Task: estimate the r²SCAN result for C36 NbZn₂.
Answer: phonon energy ħω below which 50% of the resistivity ρ(77 K) arises 20 meV

Task: estimate the r²SCAN result for B₂Pd₅ (No. 15).
Answer: phonon energy ħω below which 50% of the resistivity ρ(77 K) arises 11 meV